Calculated properties

trigonal Ag1 Ni2 Pt3 (space group P-3m1)
functional: r²SCAN
Im ε_inter at ħω = 3 eV: 11
Im ε_inter at ħω = 5 eV: 5.0

Ca5PdGa2 (space group I4/mcm)
functional: r²SCAN
Im ε_inter at ħω = 0.5 eV: 66
Im ε_inter at ħω = 0.75 eV: 45
Im ε_inter at ħω = 1 eV: 26
Im ε_inter at ħω = 1.25 eV: 20
Im ε_inter at ħω = 1.5 eV: 23
Im ε_inter at ħω = 2 eV: 13

tetragonal Ni1 Rh1 V2 (space group I4/mmm)
functional: r²SCAN
Im ε_inter at ħω = 3 eV: 22
Im ε_inter at ħω = 5 eV: 9.6

tetragonal Mg1 Pd4 Sc3 (space group I4/mmm)
functional: r²SCAN
Im ε_inter at ħω = 3 eV: 6.1
Im ε_inter at ħω = 5 eV: 12

orthorhombic Sc5 Si2 Sn2 (space group Cmce)
functional: r²SCAN
Im ε_inter at ħω = 3 eV: 13
Im ε_inter at ħω = 5 eV: 9.9

tetragonal Cu1 Ga2 Ir4 Ni1 (space group P4/mmm)
functional: r²SCAN
Im ε_inter at ħω = 0.5 eV: 30
Im ε_inter at ħω = 0.75 eV: 43
Im ε_inter at ħω = 1 eV: 33
Im ε_inter at ħω = 1.25 eV: 23
Im ε_inter at ħω = 1.5 eV: 22
Im ε_inter at ħω = 2 eV: 22

monoclinic Ag6 Ga5 Zn1 (space group C2/m)
functional: r²SCAN
Im ε_inter at ħω = 3 eV: 7.6
Im ε_inter at ħω = 5 eV: 4.4

hexagonal Ag1 Cd3 Ga2 Y3 (space group P-62m)
functional: r²SCAN
Im ε_inter at ħω = 0.5 eV: 55
Im ε_inter at ħω = 0.75 eV: 28
Im ε_inter at ħω = 1 eV: 20
Im ε_inter at ħω = 1.25 eV: 22
Im ε_inter at ħω = 1.5 eV: 19
Im ε_inter at ħω = 2 eV: 22

orthorhombic Ba1 Mg5 Sn2 (space group Immm)
functional: r²SCAN
Im ε_inter at ħω = 3 eV: 17
Im ε_inter at ħω = 5 eV: 3.0

tetragonal Au5 Ba2 Si2 (space group P4/mmm)
functional: r²SCAN
Im ε_inter at ħω = 0.5 eV: 28
Im ε_inter at ħω = 0.75 eV: 21
Im ε_inter at ħω = 1 eV: 16
Im ε_inter at ħω = 1.25 eV: 20
Im ε_inter at ħω = 1.5 eV: 18
Im ε_inter at ħω = 2 eV: 9.1

NiPt2Zn8 (space group Immm)
functional: r²SCAN
Im ε_inter at ħω = 3 eV: 12
Im ε_inter at ħω = 5 eV: 7.3

orthorhombic C1 Hf1 Ti1 (space group Pmmn)
functional: r²SCAN
Im ε_inter at ħω = 3 eV: 11
Im ε_inter at ħω = 5 eV: 11

tetragonal Bi1 Ge2 Sr2 (space group P4/mbm)
functional: r2SCAN+rVV10
Im ε_inter at ħω = 0.5 eV: 21
Im ε_inter at ħω = 0.75 eV: 15
Im ε_inter at ħω = 1 eV: 18
Im ε_inter at ħω = 1.25 eV: 24
Im ε_inter at ħω = 1.5 eV: 27
Im ε_inter at ħω = 2 eV: 21

orthorhombic In8 Sn3 Sr3 (space group Immm)
functional: r²SCAN
Im ε_inter at ħω = 0.5 eV: 101
Im ε_inter at ħω = 0.75 eV: 80
Im ε_inter at ħω = 1 eV: 48
Im ε_inter at ħω = 1.25 eV: 37
Im ε_inter at ħω = 1.5 eV: 36
Im ε_inter at ħω = 2 eV: 27

orthorhombic B4 Rh1 Sc1 (space group Cmmm)
functional: r²SCAN
Im ε_inter at ħω = 3 eV: 15
Im ε_inter at ħω = 5 eV: 7.9

monoclinic Pd3 Pt2 Sn2 (space group C2/m)
functional: r²SCAN
Im ε_inter at ħω = 0.5 eV: 64
Im ε_inter at ħω = 0.75 eV: 30
Im ε_inter at ħω = 1 eV: 24
Im ε_inter at ħω = 1.25 eV: 22
Im ε_inter at ħω = 1.5 eV: 19
Im ε_inter at ħω = 2 eV: 14

tetragonal Al2 Ca6 N1 (space group I4/mmm)
functional: r²SCAN
Im ε_inter at ħω = 0.5 eV: 8.6
Im ε_inter at ħω = 0.75 eV: 3.2
Im ε_inter at ħω = 1 eV: 2.1
Im ε_inter at ħω = 1.25 eV: 4.4
Im ε_inter at ħω = 1.5 eV: 9.3
Im ε_inter at ħω = 2 eV: 17

monoclinic Te1 Zr2 (space group C2/m)
functional: r2SCAN+rVV10
Im ε_inter at ħω = 3 eV: 12
Im ε_inter at ħω = 5 eV: 8.8

tetragonal Rh5 Y1 Zr4 (space group P4/mmm)
functional: r²SCAN
Im ε_inter at ħω = 0.5 eV: 109
Im ε_inter at ħω = 0.75 eV: 44
Im ε_inter at ħω = 1 eV: 25
Im ε_inter at ħω = 1.25 eV: 19
Im ε_inter at ħω = 1.5 eV: 15
Im ε_inter at ħω = 2 eV: 12

orthorhombic Hf1 Ni2 Sc1 (space group Amm2)
functional: r²SCAN
Im ε_inter at ħω = 3 eV: 13
Im ε_inter at ħω = 5 eV: 9.3

tetragonal ordered VFeCoGe0.5Si0.5 (space group P-4m2)
functional: r²SCAN
Im ε_inter at ħω = 0.5 eV: 2.7
Im ε_inter at ħω = 0.75 eV: 35
Im ε_inter at ħω = 1 eV: 21
Im ε_inter at ħω = 1.25 eV: 15
Im ε_inter at ħω = 1.5 eV: 16
Im ε_inter at ħω = 2 eV: 45

tetragonal B2 Si1 V5 (space group I4/mcm)
functional: r²SCAN
Im ε_inter at ħω = 0.5 eV: 49
Im ε_inter at ħω = 0.75 eV: 57
Im ε_inter at ħω = 1 eV: 39
Im ε_inter at ħω = 1.25 eV: 33
Im ε_inter at ħω = 1.5 eV: 29
Im ε_inter at ħω = 2 eV: 23

monoclinic Hf1 N6 Y5 (space group C2/m)
functional: r²SCAN
Im ε_inter at ħω = 0.5 eV: 9.2
Im ε_inter at ħω = 0.75 eV: 2.0
Im ε_inter at ħω = 1 eV: 0.81
Im ε_inter at ħω = 1.25 eV: 0.40
Im ε_inter at ħω = 1.5 eV: 0.24
Im ε_inter at ħω = 2 eV: 0.10

Y5MgZn4 (space group P4/mmm)
functional: r²SCAN
Im ε_inter at ħω = 0.5 eV: 37
Im ε_inter at ħω = 0.75 eV: 21
Im ε_inter at ħω = 1 eV: 24
Im ε_inter at ħω = 1.25 eV: 21
Im ε_inter at ħω = 1.5 eV: 22
Im ε_inter at ħω = 2 eV: 17